| compound | space group | method | result |
|---|---|---|---|
| L12 Pd$_{3}$Fe | - | SevenNet-0 (machine-learned potential) | unit cell volume (Z = 1) 59.27 Å³ |
| L12 YPt$_{3}$ | Pm$\bar{3}$m | PET-OMAD-S (machine-learned potential) | unit cell volume (Z = 1) 66.93 Å³ |
| Sc3GaN4 | Cmmm | HSE03 | unit cell volume 175.0 Å³; number of atoms in the cell 16 |
| Lu$_{2}$TlPb$_{2}$ | I4/mmm | r²SCAN | cell volume (10 atoms) 276.6 Å³ |
| Sr$_{2}$Rh$_{4}$SbAs$_{3}$ | P$\bar{4}$m2 | r²SCAN | cell volume V (10 atoms) 195.7 Å³ |
| YTi2Ru3 | P4/mmm | r²SCAN | cell volume (6 atoms) 96.12 Å³ |
| TiNb3CN3 | P3m1 | MACE-MPA-0 (machine-learned potential) | cell volume 85.94 Å³; number of atoms in the cell 8; volume per atom 10.74 Å³ |
| YbIn$_{2}$Sb$_{2}$ | P$\bar{3}$m1 | MACE-MPA-0 (machine-learned potential) | unit cell volume 157.8 Å³; number of atoms in the cell 5; volume per atom 31.56 Å³ |